Computed values

- Cu2 Ga1 Zr1 (Fm-3m), -0.75% uniaxial strain along [111]: SevenNet-0 (machine-learned potential) frequency of the lowest Γ-point optical mode (negative values denote imaginary frequencies) 104.5 cm⁻¹
- Si3CGe2 (I-4m2): MACE-MPA-0 (machine-learned potential) (remark: doubtful: it relaxed to a cell whose proportions differ from the given one's by over 8%) frequency of the lowest Γ-point optical mode (negative values denote imaginary frequencies) 85.81 cm⁻¹
- Ba2 Cd1 S4 Sr1 (Cmmm): DFT (r2SCAN) frequency of the lowest Γ-point optical mode (negative values denote imaginary frequencies) -56.84 cm⁻¹, mean clamped-ion dielectric constant 5.097, zero-frequency electronic refractive index (directional average) 2.258
- wurtzite InN (P63mc), -1.6% uniaxial strain along [11-20]: DFT-PBEsol frequency of the lowest Γ-point optical mode (negative values denote imaginary frequencies) 81.63 cm⁻¹
- S2 Se2 Sn1 W1 (P-6m2): BEEF-vdW (remark: doubtful: it relaxed to a cell whose proportions differ from the given one's by over 8%) frequency of the lowest Γ-point optical mode (negative values denote imaginary frequencies) 10.06 cm⁻¹
- As1 B2 P1 (R3m): DFT-PBEsol frequency of the lowest Γ-point optical mode (negative values denote imaginary frequencies) 177.2 cm⁻¹, mean clamped-ion dielectric constant 9.621, zero-frequency electronic refractive index (directional average) 3.102, ne − no 0.018
- Al1 Hf4 Pb1 (I422): MACE-MPA-0 (machine-learned potential) frequency of the lowest Γ-point optical mode (negative values denote imaginary frequencies) 24.98 cm⁻¹
- H1 S1 Y1 (P6_3/mmc): PET-OMat-S (machine-learned potential) frequency of the lowest Γ-point optical mode (negative values denote imaginary frequencies) 120.4 cm⁻¹
- cubic titanium trialuminide, +1% uniaxial strain along [110]: hybrid DFT (HSE06) frequency of the lowest Γ-point optical mode (negative values denote imaginary frequencies) 263.0 cm⁻¹
- CuSiO3 (Pmma), +3% uniaxial strain along [010]: rVV10 (remark: not the ground state) frequency of the lowest Γ-point optical mode (negative values denote imaginary frequencies) 44.93 cm⁻¹
- Be2SnSiAs4 (I-4): HISS frequency of the lowest Γ-point optical mode (negative values denote imaginary frequencies) 107.7 cm⁻¹
- Bi2 C15 O15 W3 (P-1), at 1.5 GPa: rVV10 frequency of the lowest Γ-point optical mode (negative values denote imaginary frequencies) 17.79 cm⁻¹
- TiPdGe (F-43m), +1.5% biaxial strain in the (110) plane: DFT-PBEsol frequency of the lowest Γ-point optical mode (negative values denote imaginary frequencies) 199.2 cm⁻¹
- ZrNbCu2Si4 (P4mm): DFT-PBEsol frequency of the lowest Γ-point optical mode (negative values denote imaginary frequencies) 143.5 cm⁻¹, ab-plane electron-phonon resistivity at 300 K 15.78 μΩ-cm, phonon contribution to the c-axis resistivity at 300 K 63.34 μΩ-cm, electron-phonon coupling constant λ 0.180, electronic mean free path ℓ at 300 K 16.26 nm
- ordered Sc0.5Ga0.5N (P2/m), +1.2% biaxial strain in the (100) plane: DFT-PBEsol frequency of the lowest Γ-point optical mode (negative values denote imaginary frequencies) 58.62 cm⁻¹
- L12-ordered CrPt3: optB88-vdW frequency of the lowest Γ-point optical mode (negative values denote imaginary frequencies) 112.8 cm⁻¹
- lead telluride (P6_3/mmc), +2.4% biaxial strain in the (11-20) plane, other dimensions held: DFT-PBEsol frequency of the lowest Γ-point optical mode (negative values denote imaginary frequencies) -35.74 cm⁻¹
- Ag1 Mg1 Sn2 Sr1 (I-4m2), -1.5% uniaxial strain along [001]: DFT-PBEsol frequency of the lowest Γ-point optical mode (negative values denote imaginary frequencies) 34.27 cm⁻¹
- B20 RuGe (P213), -3% uniaxial strain along [001], other dimensions held: PET-OMat-S (machine-learned potential) frequency of the lowest Γ-point optical mode (negative values denote imaginary frequencies) 104.5 cm⁻¹
- lutetium titanate (C2/m), -1.5% uniaxial strain along [001]: hybrid DFT (HSE06) frequency of the lowest Γ-point optical mode (negative values denote imaginary frequencies) 103.9 cm⁻¹
- zinc-blende mercury selenide, -1.5% uniaxial strain along [111], other dimensions held: Stillinger-Weber (force field) frequency of the lowest Γ-point optical mode (negative values denote imaginary frequencies) 218.6 cm⁻¹
- ScSbNi2O6 (R3), -1% biaxial strain in the (11-20) plane: DFT-PBEsol (remark: not the ground state) frequency of the lowest Γ-point optical mode (negative values denote imaginary frequencies) 167.6 cm⁻¹
- Al1 In1 Mg1 O4 (R3m), +1% uniaxial strain along [0001]: DFT-PBEsol frequency of the lowest Γ-point optical mode (negative values denote imaginary frequencies) 116.3 cm⁻¹, direction-averaged lattice contribution to the thermal conductivity at 300 K 24.39 W/mK, basal-plane (⊥ c) lattice thermal conductivity at T = 300 K 27.93 W/mK, lattice contribution to the c-axis thermal conductivity at 300 K 17.30 W/mK, mean phonon thermal conductivity κph at 300 K, excluding phonon-isotope scattering 24.55 W/mK
- Al1 In1 N4 Sc2 (P3m1): SevenNet-l3i5 (machine-learned potential) frequency of the lowest Γ-point optical mode (negative values denote imaginary frequencies) 77.26 cm⁻¹
- Ta3Tl (P4/mmm): PET-OMAD-S (machine-learned potential) frequency of the lowest Γ-point optical mode (negative values denote imaginary frequencies) 111.1 cm⁻¹
- sulfur (P3_221), +1.5% uniaxial strain along [0001], other dimensions held: r²SCAN+D3(BJ) frequency of the lowest Γ-point optical mode (negative values denote imaginary frequencies) 21.86 cm⁻¹
- Pt2CoAl (P4/mmm): hybrid DFT (HSE06) frequency of the lowest Γ-point optical mode (negative values denote imaginary frequencies) 95.95 cm⁻¹
- α-selenium dioxide, +2.25% shear strain between [110] and [001]: SevenNet-0+D3(BJ) (machine-learned potential) frequency of the lowest Γ-point optical mode (negative values denote imaginary frequencies) 30.17 cm⁻¹
- As1 Bi1 K4 Na2 (P-6m2): SevenNet-l3i5 (machine-learned potential) frequency of the lowest Γ-point optical mode (negative values denote imaginary frequencies) 37.28 cm⁻¹
- wurtzite AlN (P63mc), -0.5% uniaxial strain along [0001]: DFT (r2SCAN) frequency of the lowest Γ-point optical mode (negative values denote imaginary frequencies) 250.8 cm⁻¹, direction-averaged lattice contribution to the thermal conductivity at 300 K 336.1 W/mK, basal-plane (⊥ c) lattice thermal conductivity at T = 300 K 347.9 W/mK, lattice contribution to the c-axis thermal conductivity at 300 K 312.5 W/mK, mean phonon thermal conductivity κph at 300 K, excluding phonon-isotope scattering 336.5 W/mK [experiment: unstrained AlN (P63mc): thermal conductivity = 170 W/(m K) (packaging material), thermal conductivity = 180 W/(m K) (substrate ceramic), thermal conductivity = 170 W/(m K) (manufacturer's data)]
- SrMg2H6 (P-31m), -0.75% biaxial strain in the (11-20) plane: DFT (LDA) frequency of the lowest Γ-point optical mode (negative values denote imaginary frequencies) -55.83 cm⁻¹
- antiperovskite Mn3AgN (Pm-3m): DFT-PBEsol (remark: not the ground state) frequency of the lowest Γ-point optical mode (negative values denote imaginary frequencies) 156.3 cm⁻¹